GeScSe5Sr2 (#36); r2SCAN+rVV10; bulk elastic modulus 45 GPa
Ca4Al6O12Te (I-43m); DFT (r2SCAN); bulk elastic modulus 94 GPa
Ca2HfN4Zr (#10); DFT (r2SCAN); bulk elastic modulus 178 GPa
Mo2Nb3TaTi (#160), m/n superlattice, m = 1, n = 1; PET-OMat-S (machine-learned potential); bulk elastic modulus 179 GPa
C10H8CuN2O6V2 (#2); r2SCAN+rVV10; bulk elastic modulus 26 GPa
RuV8 (#139); DFT (r2SCAN); bulk elastic modulus 213 GPa
In3GaSn4 (P4/mmm); DFT (r2SCAN); bulk elastic modulus 47 GPa
CoAs2 (P21/c); DFT (r2SCAN); bulk elastic modulus 142 GPa
K3CoTa4Si2O17 (C2/m); DFT (r2SCAN); bulk elastic modulus 222 GPa
As4Ga3In2Sb (#160); PET-MAD-S 1.6 (machine-learned potential); bulk elastic modulus 55 GPa
MgBe2Te3 (Cc); r2SCAN+rVV10; bulk elastic modulus 52 GPa
La2AuZn2 (C2/m); DFT (r2SCAN); bulk elastic modulus 54 GPa